Calculated properties

With r2SCAN+rVV10 with HSE06 band edges, we obtain for hexagonal Zr₅Ge₃(0001) on trigonal SrMg₂Sb₂(0001) (remark: this method failed a lab check: a barrier's change between two metals on one substrate) an n-type barrier height of 0.09 eV and a p-type barrier height of 1.20 eV.
Calculations on cubic Cu(111) on rhombohedral InSe(0001) with r2SCAN+rVV10 with HSE06 band edges (remark: this method failed a lab check: a barrier's change between two metals on one substrate) yield an n-type barrier height of -0.102 eV and a p-type barrier height of 1.23 eV.
Calculations on a HfSi₂/Si(100) stack, with Ga segregated at the interface with r2SCAN with HSE06 band edges (remark: this method failed a lab check: a barrier's change on adding atoms) yield an n-type barrier height of 0.457 eV and a p-type barrier height of 0.662 eV.
With r2SCAN with HSE06 band edges, we obtain for a Ti₅Si₃/GaAs(110) stack (remark: this method failed a lab check: a barrier's change between two contacts on one III–V crystal; this method failed a lab check: a barrier's change between two nitrides or other such compounds on Si or Ge) an n-type barrier height of 0.384 eV and a p-type barrier height of 0.841 eV.
Calculations on cubic Sr₃SnO(100) on orthorhombic GeSe(001) with r2SCAN+rVV10 with HSE06 band edges (remark: this method failed a lab check: a barrier's change between two metals on one substrate) yield an n-type barrier height of 1.11 eV and a p-type barrier height of 0.219 eV.
With r2SCAN+rVV10 with HSE06 band edges, we obtain for Fm-3m NbN(100) on I-43d Th3P4(100) (remark: this method failed a lab check: a barrier's change between two metals on one substrate) an n-type barrier height of -0.171 eV and a p-type barrier height of 0.718 eV.
Calculations on tetragonal WSi₂(101) on cubic TaRuSb(110) with r2SCAN+rVV10 with HSE06 band edges (remark: this method failed a lab check: a barrier's change between two metals on one substrate) yield an n-type barrier height of 0.46 eV and a p-type barrier height of 0.79 eV.
With r2SCAN with HSE06 band edges, we obtain for an YZn/GaN(10-10) stack (remark: this method failed its lab check) an n-type barrier height of 0.58 eV and a p-type barrier height of 2.57 eV.
With r2SCAN+rVV10 with HSE06 band edges, we obtain for Cmcm LaRh(001) on Pca21 PtGeSe(010) (remark: this method failed a lab check: a barrier's change between two metals on one substrate) an n-type barrier height of 0.16 eV and a p-type barrier height of 0.73 eV.
Calculations on the monolayer PtSe₂/Ru(11-20) interface with r2SCAN+rVV10 with HSE06 band edges (remark: the sheet didn't stay whole; this method failed a lab check: a barrier's change between two contacts, against spectra) yield an n-type barrier height of 1.67 eV and a p-type barrier height of 0.0681 eV.
Calculations on tetragonal MoSi₂(001) on orthorhombic GeF₂(011) with r2SCAN+rVV10 with HSE06 band edges (remark: this method failed a lab check: a barrier's change between two metals on one substrate) yield an n-type barrier height of 2.99 eV and a p-type barrier height of 2.15 eV.
With r2SCAN with HSE06 band edges, we obtain for a Pd₂B/AlSb(001) stack (remark: this method failed its lab check) an n-type barrier height of 0.96 eV and a p-type barrier height of 0.61 eV.
Calculations on cubic RuAl(110) on cubic LiAlSi(110) with r2SCAN+rVV10 with HSE06 band edges (remark: this method failed a lab check: a barrier's change between two metals on one substrate) yield an n-type barrier height of 0.16 eV and a p-type barrier height of 0.31 eV.
Calculations on Na(110) on BaF2(111) (fluorite structure) with r2SCAN+rVV10 with HSE06 band edges yield an n-type barrier height of 1.62 eV.
Calculations on hexagonal WN(0001) on rhombohedral RbNdO₂(0001) with r2SCAN+rVV10 with HSE06 band edges (remark: this method failed a lab check: a barrier's change between two metals on one substrate; 4f levels left out) yield an n-type barrier height of 4.08 eV and a p-type barrier height of 0.71 eV.
Calculations on a LaCu₂/GaAs(100) stack with r2SCAN with HSE06 band edges (remark: this method failed its lab check) yield an n-type barrier height of 0.27 eV and a p-type barrier height of 0.96 eV.